DFT (r2SCAN) run on orthorhombic LiVO3 (lithium metavanadate) in Pbcn finished: ε∞ = 3.61, min ω_opt(Γ) = -62 cm-1, highest Γ-point phonon frequency including LO–TO splitting = 1047 cm-1
DFT (r2SCAN) run on Ba2Ga7Sn in P-4m2 finished: temperature coefficient of resistivity at room temperature = 0.35 % per K, specific electrical resistance at 77 K = 3.6 micro-ohm cm, electrical resistivity ρ at room temperature of a 8 nm wire oriented along the most favourable of the three axes = 30 micro-ohm cm, current-weighted electron mean free path at room temperature = 11 nm, transport relaxation time τtr (Drude model, 300 K) = 10 fs, electronic thermal conductivity from the Wiedemann–Franz law at room temperature = 40 W/m·K
DFT (r2SCAN) run on trigonal Rh-In compound Rh2In3 in P-3m1, at 16 GPa finished: length of lattice vector a = 4.335 Å, cell parameter along the c axis = 5.342 Å, mass density = 10.51 g/cc, average nearest-neighbor distance ⟨dNN⟩ = 2.632 Å, minimum distance from Rh to its nearest neighbors = 2.631 Å, longest Rh bond length in the first coordination shell = 2.981 Å
HSE06 with spin–orbit coupling run on orthorhombic CaZrO3 (calcium zirconate) in Cmcm, mobile electrons finished: Seebeck coefficient S at room temperature and doping concentration 1e+18 cm⁻³ = -464 μV/K, Seebeck coefficient S at room temperature and doping concentration 1e+19 cm⁻³ = -269 μV/K, Seebeck coefficient S at room temperature and doping concentration 1e+20 cm⁻³ = -103 μV/K, Seebeck coefficient S at room temperature and doping concentration 1e+21 cm⁻³ = -35 μV/K
r2SCAN+rVV10 with HSE06 band edges run on ZrS2 on Mo0.25W0.75Te2 (remark: unreliable, as it has next to no gap) finished: conduction band offset (ZrS2 relative to Mo0.25W0.75Te2) = -1.17 eV
optB86b-vdW run on tetragonal SnS (tin monosulfide) in P4/nmm finished: magnetic moment = 0.00 μB/atom
hybrid DFT (HSE06) run on monoclinic BaBiBr (barium bismuth bromide) in P2_1/m finished: theoretical bandgap energy = 0.00 eV
r2SCAN+U run on FeIn2TiO6 in P1 finished: average Fe Bader charge = 1.48 e, average In Bader charge = 1.97 e, average Ti Bader charge = 2.38 e, average O Bader charge = -1.30 e
DFT (r2SCAN) run on cubic Cs2KVBr6 (cesium potassium vanadium bromide) in Fm-3m, spins alternating (111) planes finished: mass density = 3.835 g/cc, average nearest-neighbor distance ⟨dNN⟩ = 2.894 Å
r2SCAN shifted to the HSE06 gap run on NaTlCdF6 in P42nm finished: refractive index n (λ → ∞) = 1.53, ε∞ = 2.33, real part of the complex refractive index at 589 nm = 1.54, static electronic birefringence = 0.031, optical anisotropy Δn (589 nm) = 0.032, Abbe value = 44
DFT (r2SCAN) run on orthorhombic Ca2MnAlS5 (calcium manganese aluminum sulfide) in Cmc2_1 finished: magnetic moment = 0.00 μB/atom
HSE06 with spin–orbit coupling run on monoclinic Ba2ZnSbP in P2_1/m finished: intrinsic thermopower along the most conductive direction at 600 K = 507 μV/K, intrinsic thermopower along the most conductive direction at 900 K = 325 μV/K, intrinsic thermopower along the second most conductive direction at 900 K = -29 μV/K, 600 K undoped thermopower along the axis of third-highest σ = -354 μV/K, 900 K undoped thermopower along the axis of third-highest σ = -309 μV/K
DFT (r2SCAN) run on amorphous C50Si50 at 2.617 g/cm³ (remark: a learned potential made the glass) finished: static dielectric constant ε0 = 12.572
DFT (LDA) run on tetragonal La-Sc-Al compound LaScAl2 in P4/mmm, Zn substituting for Al, 5% Zn finished: electronic density of states near the Fermi level (within about 0.4 eV) = 0.630 states/eV per atom
DFT (r2SCAN) run on MoPt9Cu2 in P4/mmm, neutral Pt vacancy (site 3 of 4), 48-atom cell, from the pure elements finished: formation enthalpy = 1.51 eV
DFT (r2SCAN) run on Sc2PdSi in Amm2 finished: D(EF) = 0.47 per eV per atom
DFT (r2SCAN) run on Li4TaO4 in I4/m finished: magnetic moment = 0.00 μB/atom
optPBE-vdW run on orthorhombic ordered Ga0.2Al0.8As0.2Sb0.8 in Imm2 finished: hole effective mass (harmonic mean over directions) = 0.150 m_e
rSCAN run on monoclinic ordered Sr0.5Ca0.5O2 in C2 finished: hole effective mass (harmonic mean over directions) = 1.586 m_e
DFT (r2SCAN) run on C49 titanium disilicide, isolated Te impurity (remark: it replaces Si) finished: solution energy referenced to the solute chemical potential at saturation = 2.76 eV, ΔV on adding the solute = 12.8 Å³ per solute atom
r2SCAN+rVV10 run on monoclinic C10H18N2O6 in P2_1 finished: electron density-of-states effective mass = 11 m_e, conduction-band effective DOS at room temperature = 9.7e+20 cm⁻³, energy offset of the second conduction band from the first = 0.10 eV, hole effective mass = 29 m_e, DOS effective mass m*_DOS (holes) = 22 m_e, effective density of states for holes at room temperature = 2.7e+21 cm⁻³
DFT (r2SCAN) run on AlAsO4 in P3121 finished: effective mass of electrons = 0.51 m_e
r2SCAN with spin–orbit coupling run on hexagonal LaAuGe (lanthanum gold germanide) in P6_3mc, mobile electrons (remark: The undoped crystal's own electrons and holes change the coefficient by 10 μV/K or more up to 10²¹ per cm³ at 300 K, up to 10²¹ at 600 K and up to 10²¹ at 900 K, and the second set's often at heavier doping and lower temperature too. Those values hang on the overlap, and on giving electrons and holes the same relaxation time. r2SCAN can close a real gap) finished: Seebeck coefficient S at room temperature and doping concentration 1e+18 cm⁻³ = -8 μV/K, Seebeck coefficient S at room temperature and doping concentration 1e+19 cm⁻³ = -8 μV/K, Seebeck coefficient S at room temperature and doping concentration 1e+20 cm⁻³ = -9 μV/K, Seebeck coefficient S at room temperature and doping concentration 1e+21 cm⁻³ = -16 μV/K
r2SCAN with spin–orbit coupling run on rhombohedral Cu2MgRh4S8 (copper magnesium rhodium sulfide) in R-3m, mobile electrons (remark: The undoped crystal's own electrons and holes change the coefficient by 10 μV/K or more up to 10¹⁸ per cm³ at 300 K, up to 10¹⁹ at 600 K and up to 10²⁰ at 900 K, and the second set's often at heavier doping and lower temperature too. Those values hang on the gap, and on giving electrons and holes the same relaxation time. r2SCAN usually makes a gap too narrow. HSE06 gives these bands a gap of 0.98 eV) finished: Seebeck coefficient S at T = 600 K and doping concentration 1e+18 cm⁻³ = -221 μV/K, Seebeck coefficient S at T = 600 K and doping concentration 1e+19 cm⁻³ = -270 μV/K, Seebeck coefficient S at T = 600 K and doping concentration 1e+20 cm⁻³ = -230 μV/K, Seebeck coefficient S at T = 600 K and doping concentration 1e+21 cm⁻³ = -78 μV/K